Simulation summary

r2SCAN with HSE06 band edges run on orthorhombic SnCa2, Ca self-interstitial (remark: further charges may be stable) finished: transition level above valence band (+2/+1) = 0.36 eV, transition level below conduction band (+2/+1) = 0.03 eV, transition level above valence band (+1/0) = 0.39 eV, transition level below conduction band (+1/0) = 0.01 eV
DFT-HSE06 run on CaYAgTe3 [C2/m] finished: calculated band gap = 0.97 eV
r2SCAN+rVV10 run on melt-quenched amorphous Hf0.59Zr0.41O1.02N0.65 (remark: a learned potential made the glass) finished: density = 8.08 g/cm³
DFT-r2SCAN run on In7Ir2La [I4/mmm] finished: resistivity times mean free path along worst axis = 21.0 ×10⁻¹⁶ Ω m²
DFT-r2SCAN run on Al2Cu4Ca3 [C2/m] finished: resistivity times mean free path along worst axis = 33.6 ×10⁻¹⁶ Ω m²
r2SCAN+rVV10 shifted to the HSE06 gap run on Pb2C2O4Br2 [C2/m] finished: refractive index at long wavelengths = 2.14, electronic permittivity = 4.60, refractive index at 589 nm = 2.22, birefringence at long wavelengths = 0.112, birefringence at 589 nm = 0.110, Abbe number = 20
DFT-r2SCAN run on MnGe4S5 [I4], AFM, alternating (001) planes finished: largest spin moment on one atom = 4.250 μB
DFT-r2SCAN run on Sc2Hf2Co3 [R-3m] finished: quadrupole coupling size (Hf) = 1245 MHz, highest NQR line (Hf) = 267 MHz
DFT-r2SCAN run on Al5AuLa [P4/mmm] finished: electrons per atom (filled shells, Al 3p) = 2.0, band centre from the Fermi level (filled shells, Al 3p) = -3.67 eV
r2SCAN shifted to the HSE06 gap run on K2B6H6 [Fm-3m] finished: onset of direct absorption at 10 per μm = 6.07 eV, direct absorption at 589 nm = 0.00 per μm, efficiency of an ideal solar cell 0.5 μm thick by direct absorption = 0.0 %
DFT-HSE06 run on MnKF4 [P21/c] finished: electronic permittivity = 2.25, refractive index = 1.50, birefringence = 0.018, reflectance below the gap = 0.040, electronic polarisability = 6.00 Å³ per formula unit
r2SCAN+rVV10 with HSE06 band edges run on Fddd Sc2Se3(001) on Ama2 Sr2GeSe4(100) finished: valence offset (film less substrate) = 1.28 eV, conduction offset (film less substrate) = -0.10 eV
DFT-r2SCAN run on InTi3N [Cmmm] finished: hydrostatic bulk modulus = 136 GPa
r2SCAN+U run on CoYSrO4 [Aem2] finished: energy of formation = -2.72 eV per atom
DFT-r2SCAN run on KBeScS3 [Cmcm] finished: calculated band gap = 2.40 eV
DFT-r2SCAN run on LiNbSe3 [Cc] finished: hole mass (at 11° from [10−1]) = 0.59 m_e, hole mass (at 5° from [101]) = 0.91 m_e, hole mass (along b) = 1.6 m_e